Calculated properties

[r2SCAN with spin–orbit coupling] Zn2Pt9Mn [P4/mmm]: MAE/V = -0.64 MJ/m³, magneto-crystalline anisotropy energy E_MCA = -0.71 meV per magnetic atom, spin part of the magnetisation = 0.27 T
[r2SCAN+rVV10 with HSE06 band edges] BaS2 [C2/c], N on S's site: ZPL for capture of a valence-band hole (initial charge state -1) = 1.88 eV, lattice reorganization energy λ (h⁺ capture, initial q = -1) = 0.66 eV, mean phonon energy Eph for capture of a hole by the -1 charge state = 36 meV, ΔEb (classical, nonradiative hole capture, q = -1) = 0.57 eV, emission peak energy for radiative hole capture in charge state -1 = 1.22 eV, photoluminescence linewidth at room temperature for recombination of a valence-band hole with the defect in charge state -1 = 0.47 eV
[DFT (PBEsol)] Mg2Sb3As [C2]: mean atomic volume = 28.3 Å3/atom
[r2SCAN meta-GGA] GdBCO (Ba2GdCu3O7) [Pmmm]: nearest-neighbour bond length d(Cu–O) = 1.85 angstrom, nearest-neighbour bond length d(Gd–O) = 2.41 angstrom, nearest-neighbour bond length d(Ba–O) = 2.74 angstrom
[r2SCAN shifted to the HSE06 gap] Pa2N2S [P-3m1]: theoretical absorption threshold measured from the band-gap energy = 0.00 eV, direct absorption onset at α = 10 μm⁻¹ = 0.36 eV, direct optical absorption coefficient α at λ = 589 nm = 16 per μm, ideal PCE at 0.5 μm absorber thickness (direct transitions only) = 5.1 %
[HSE06 hybrid DFT] dreyerite (bismuth vanadate), vanadium self-interstitial (remark: further charges may be stable): trap level Et − Ev (5+/4+) = 1.10 eV, trap depth Ec − Et (5+/4+) = 2.64 eV, trap level Et − Ev (4+/3+) = 1.63 eV, trap depth Ec − Et (4+/3+) = 2.11 eV, trap level Et − Ev (3+/2+) = 2.53 eV, trap depth Ec − Et (3+/2+) = 1.21 eV
[r2SCAN with spin–orbit coupling] Ga2Th [I41/amd] (remark: The undoped crystal's own electrons and holes change the coefficient by 10 μV/K or more up to 10²⁰ per cm³ at 300 K, up to 10²⁰ at 600 K and up to 10²¹ at 900 K, and the second set's often at heavier doping and lower temperature too. Those values hang on the overlap, and on giving electrons and holes the same relaxation time. r2SCAN can close a real gap. HSE06 gives these bands no gap): undoped electrical conductivity over relaxation time along the a axis at room temperature = 30 ×10¹⁸ per Ω m s, undoped electrical conductivity over relaxation time along the a axis at 600 K = 60 ×10¹⁸ per Ω m s, undoped electrical conductivity over relaxation time along the a axis at 900 K = 90 ×10¹⁸ per Ω m s, undoped electrical conductivity over relaxation time along the c axis at room temperature = 26 ×10¹⁸ per Ω m s, undoped electrical conductivity over relaxation time along the c axis at 600 K = 49 ×10¹⁸ per Ω m s, undoped electrical conductivity over relaxation time along the c axis at 900 K = 73 ×10¹⁸ per Ω m s
[DFT (PBEsol)] AuKS2 [P4/mbm]: low-frequency dielectric constant = 9.8
[r2SCAN meta-GGA] CuPt4Ba2Ge3 [P-4m2]: density of states at the Fermi energy including spin-orbit interaction = 0.53 per eV per atom
[r2SCAN meta-GGA] Zr2GeN [P63/mmc]: shear modulus = 78 GPa, Young's modulus = 203 GPa
[r2SCAN+D4] skippenite (Bi2TeSe2): mass per unit volume = 7.48 g/cm³, signed distance to the hull of all other phases (positive above) = 41 meV/atom; vs experiment: density 7.94 g/cm³ (tetradymite structure, from X-ray cell)
[r2SCAN meta-GGA] WCaON2 [P1]: distance to the convex hull = 44 meV/atom, atomisation energy per atom = 6.02 eV per atom, mass per unit volume = 6.83 g/cm³, formation enthalpy with spin-orbit coupling = -1.513 eV per atom